According to r2SCAN+rVV10, amorphous Sn71In20Ga9 oxide (remark: a learned potential made the glass; this method failed its lab check; its conductivities tend to be low) has a Allen-Feldman thermal conductivity at 300 K of 0.821 W/(m K) and a thermal diffusivity at 300 K of 0.331 mm²/s.

At the r2SCAN+rVV10 level, amorphous Ge5Te62Se33 (remark: a learned potential made the glass; this method failed its lab check; its conductivities tend to be low) shows a Allen-Feldman thermal conductivity at 300 K of 0.135 W/(m K) and a thermal diffusivity at 300 K of 0.114 mm²/s.

At the r2SCAN+rVV10 level, NbZrOx glass (Nb:Zr = 50:50) (remark: a learned potential made the glass; this method failed its lab check; its conductivities tend to be low) shows a Allen-Feldman thermal conductivity at 300 K of 0.886 W/(m K) and a thermal diffusivity at 300 K of 0.378 mm²/s.

According to r2SCAN+rVV10, Zr-La-Hf-O-N glass (cation ratio Zr:La:Hf = 37:36:27, N/(N+O) = 0.1) (remark: a learned potential made the glass; this method failed its lab check; its conductivities tend to be low) has a Allen-Feldman thermal conductivity at 300 K of 0.776 W/(m K) and a thermal diffusivity at 300 K of 0.341 mm²/s.

According to r2SCAN+rVV10, TaAlOx glass (Ta:Al = 65:35) (remark: a learned potential made the glass; this method failed its lab check; its conductivities tend to be low) has a Allen-Feldman thermal conductivity at 300 K of 0.729 W/(m K) and a thermal diffusivity at 300 K of 0.325 mm²/s.

At the r2SCAN+rVV10 level, Ge–Sb–Te–Se glass (50 at.% Ge, 5 at.% Sb, 18 at.% Te and 27 at.% Se) (remark: a learned potential made the glass; this method failed its lab check; its conductivities tend to be low) shows a Allen-Feldman thermal conductivity at 300 K of 0.184 W/(m K) and a thermal diffusivity at 300 K of 0.130 mm²/s.

According to r2SCAN+rVV10, InHfSiOx glass (In:Hf:Si = 59:24:17) (remark: a learned potential made the glass; this method failed its lab check; its conductivities tend to be low) has a Allen-Feldman thermal conductivity at 300 K of 0.687 W/(m K) and a thermal diffusivity at 300 K of 0.291 mm²/s.

According to r2SCAN+rVV10, an amorphous solid of 80.0% TeO2, 5.0% Li2O, 15.0% Nb2O5 by moles (remark: a learned potential made the glass; this method failed its lab check; its conductivities tend to be low) has a Allen-Feldman thermal conductivity at 300 K of 0.551 W/(m K) and a thermal diffusivity at 300 K of 0.264 mm²/s.

At the r2SCAN+rVV10 level, amorphous Si33S67 (remark: a learned potential made the glass; this method failed its lab check; its conductivities tend to be low) shows a Allen-Feldman thermal conductivity at 300 K of 0.236 W/(m K) and a thermal diffusivity at 300 K of 0.203 mm²/s.

According to r2SCAN+rVV10, TiPbOx glass (Ti:Pb = 62:38) (remark: a learned potential made the glass; this method failed its lab check; its conductivities tend to be low) has a Allen-Feldman thermal conductivity at 300 K of 0.671 W/(m K) and a thermal diffusivity at 300 K of 0.301 mm²/s.

According to r2SCAN+rVV10, YZrHfOx glass (Y:Zr:Hf = 49:30:21) (remark: a learned potential made the glass; this method failed its lab check; its conductivities tend to be low) has a Allen-Feldman thermal conductivity at 300 K of 0.910 W/(m K) and a thermal diffusivity at 300 K of 0.375 mm²/s.

At the r2SCAN+rVV10 level, Ge–P–Te glass (39 at.% Ge, 5 at.% P and 56 at.% Te) (remark: a learned potential made the glass; this method failed its lab check; its conductivities tend to be low) shows a Allen-Feldman thermal conductivity at 300 K of 0.152 W/(m K) and a thermal diffusivity at 300 K of 0.118 mm²/s.

At the r2SCAN+rVV10 level, hafnium zirconium barium oxide glass (Zr/(Hf+Zr+Ba) = 0.15, Ba/(Hf+Zr+Ba) = 0.06) (remark: a learned potential made the glass; this method failed its lab check; its conductivities tend to be low) shows a Allen-Feldman thermal conductivity at 300 K of 0.813 W/(m K) and a thermal diffusivity at 300 K of 0.329 mm²/s.

According to r2SCAN+rVV10, Al-Si-Y-O-N glass (cation ratio Al:Si:Y = 75:16:9, N/(N+O) = 0.39) (remark: a learned potential made the glass; this method failed its lab check; its conductivities tend to be low) has a Allen-Feldman thermal conductivity at 300 K of 1.28 W/(m K) and a thermal diffusivity at 300 K of 0.556 mm²/s.

According to r2SCAN+rVV10, amorphous Sb17As13Te70 (remark: a learned potential made the glass; this method failed its lab check; its conductivities tend to be low) has a Allen-Feldman thermal conductivity at 300 K of 0.143 W/(m K) and a thermal diffusivity at 300 K of 0.122 mm²/s.

At the r2SCAN+rVV10 level, amorphous Zr61Al39 oxynitride with 44% N (remark: a learned potential made the glass; this method failed its lab check; its conductivities tend to be low) shows a Allen-Feldman thermal conductivity at 300 K of 0.995 W/(m K) and a thermal diffusivity at 300 K of 0.418 mm²/s.